crystal, symmetry, method, result
triclinic Li2ZrS3, No. 2, HSE, theoretical direct band gap 2.08 eV
NaSbP2S6, P21, HSE, theoretical direct band gap 3.11 eV; theoretical electronic band gap E_g with SOC included 2.92 eV
trigonal Y2BrF5, No. 147, r²SCAN, theoretical direct band gap 5.59 eV
monoclinic RbTi3O5N, No. 12, r2SCAN+rVV10, theoretical direct band gap 2.51 eV
Ga3O4F, P-3, r2SCAN+rVV10, theoretical direct band gap 3.95 eV
tetragonal Cs2TlNiO4, No. 82, r2SCAN+U, theoretical direct band gap 1.67 eV
orthorhombic lead tetrafluoroberyllate, No. 63, HSE06+D3, theoretical direct band gap 6.88 eV; calculated density 5.62 g/cm^3; E_hull (compound itself excluded from the hull) 12 meV/atom
tetragonal Tl2ScInTe4, No. 121, HSE, theoretical direct band gap 1.40 eV